Formula, Space group, Case, Functional, "Median vg (heat carriers, lowest-κ direction) [km s⁻¹]", Median lifetime of phonons carrying heat along the worst-conducting direction [ps]
Ga4CdAs4S, "R3m, No. 160", evaluated at temperature T = 600 K, DFT (r2SCAN), 2.1, 50
BiCeOS2, "P4/nmm, No. 129", evaluated at temperature T = 300 K, r2SCAN+rVV10, 1.1, 7.9